Computed values

compound, symmetry, method, result
SnWO4, "Pnma, #62", DFT-r2SCAN, unit-cell volume (Z = 4) 467.3 Å³
Ba5Cr2Al3Sn, "P-6m2, #187", DFT-PBE, conventional cell volume (11 atoms) 370.7 Å³
Li2ReS3, "R-3c, #167", DFT-PBEsol, "cell volume (hexagonal axes, Z = 6) 516.0 Å³; volume per atom 14.33 Å³"
CuGa2Te4, "C2, #5", MACE-MPA-0 (machine-learned potential), conventional cell volume 428.0 Å³; number of atoms in the cell 14; volume per atom 30.57 Å³
BaTiO3, Amm2, SevenNet-0 (machine-learned potential), unit-cell volume (10 atoms) 136.1 Å³; volume per atom 13.61 Å³
ZrNbC2, R-3m, DFT (LDA), "unit-cell volume (hexagonal axes, 12 atoms) 140.1 Å³"
CoF4, "R-3, #148", r²SCAN+U, unit-cell volume (hexagonal axes) 585.5 Å³; number of formula units Z 9
Pd2NiGa, "P4/mmm, #123", DFT-r2SCAN, conventional cell volume 54.14 Å³; number of atoms in the cell 4
CO2, "Pbcn, #60", DFT-r2SCAN, unit cell volume (12 atoms) 181.4 Å³; volume per atom 15.12 Å³
AgInSe2, Imma, DFT-PBEsol, unit cell volume 694.1 Å³; number of atoms in the cell 32; volume per atom 21.69 Å³
Nb5Pd2, "I4/mmm, #139", DFT-r2SCAN, cell volume V (14 atoms) 240.1 Å³
In2Te5, "C2/m, #12", rVV10, conventional cell volume 498.1 Å³; number of formula units Z 2